Mg8As4Br3Cl (space group R-3m)
functional: PBE+D3
conventional cell volume (hexagonal axes, 48 atoms): 1087 Å³

orthorhombic Sb2Se3 (space group Pnma, No. 62)
functional: rVV10
conventional cell volume: 577.0 Å³
number of formula units Z: 4

Y8IrZn2 intermetallic (space group C2/m, No. 12)
functional: r2SCAN meta-GGA
conventional cell volume (Z = 2): 586.4 Å³

Cu
functional: r2SCAN meta-GGA
conventional cell volume (4 atoms): 45.69 Å³

Zr3Ga (space group Pm-3n)
functional: r2SCAN meta-GGA
conventional cell volume (8 atoms): 166.4 Å³
volume per atom: 20.80 Å³

AuCu intermetallic (space group I41/amd, No. 141)
functional: r2SCAN meta-GGA
conventional cell volume: 117.1 Å³
number of atoms in the cell: 8

AlRuGa intermetallic (space group Cmcm, No. 63)
functional: r2SCAN meta-GGA
conventional cell volume: 165.7 Å³
number of atoms in the cell: 12

cubic SrZrO3 (space group Pm-3m, No. 221)
functional: DFT (PBE)
conventional cell volume: 72.77 Å³
number of atoms in the cell: 5

Y3Mg3Pd2Ga (space group P-62m)
functional: r2SCAN meta-GGA
conventional cell volume: 198.0 Å³
number of atoms in the cell: 9

Mg2Ag2Au intermetallic (space group C2/m, No. 12)
functional: r2SCAN meta-GGA
conventional cell volume: 176.2 Å³
number of formula units Z: 2

ZrNb2C2 (space group R-3m)
functional: r2SCAN meta-GGA
conventional cell volume (hexagonal axes, 15 atoms): 205.7 Å³

scandium bromide (ScBr3) (space group P63/m, No. 176)
functional: r2SCAN meta-GGA
conventional cell volume (8 atoms): 279.1 Å³

TiNbAs (space group P4/nmm)
functional: HSE06 hybrid DFT
conventional cell volume (6 atoms): 97.14 Å³
volume per atom: 16.19 Å³

NaCl-type ScP
functional: DFT-LDA
conventional cell volume (8 atoms): 141.4 Å³
volume per atom: 17.67 Å³

Ga3PAsSb (space group Imm2, No. 44)
functional: r²SCAN+D3(BJ)
conventional cell volume: 281.2 Å³
number of formula units Z: 2

zirconium tantalum carbide (ZrTaC) (space group C2/m, No. 12)
functional: PET-MAD-S 1.6 (machine-learned potential)
conventional cell volume (12 atoms): 184.2 Å³

lanthanum scandium aluminum nitride (La2Sc2AlN5) (space group R3m, No. 160)
functional: PET-OMat-S (machine-learned potential)
conventional cell volume (hexagonal axes): 404.0 Å³
number of formula units Z: 3
volume per atom: 13.47 Å³

calcium chromium manganese oxide (CaCr3Mn4O12) (space group Im-3, No. 204)
functional: PBE+U
conventional cell volume: 421.6 Å³
number of atoms in the cell: 40
volume per atom: 10.54 Å³

manganese cobalt carbide (Mn8Co2C) (space group Pmmm, No. 47)
functional: r2SCAN meta-GGA
conventional cell volume (Z = 1): 134.3 Å³

PdBe3 (space group Pm-3m)
functional: r2SCAN meta-GGA
conventional cell volume (4 atoms): 39.68 Å³

indium aluminum arsenide (In4AlAs5) (space group I-4, No. 82)
functional: PBE0
conventional cell volume: 541.2 Å³
number of formula units Z: 2

Co4Al3SiGe4 (space group I-42m)
functional: r2SCAN meta-GGA
conventional cell volume (Z = 2): 342.1 Å³

yttrium platinum silicide (Y4Pt3Si) (space group Pmm2, No. 25)
functional: r2SCAN meta-GGA
conventional cell volume (8 atoms): 178.3 Å³

titanium molybdenum tantalum selenide (TiMoTaSe6) (space group P3m1, No. 156)
functional: vdW-DF3-opt2
conventional cell volume (Z = 1): 188.1 Å³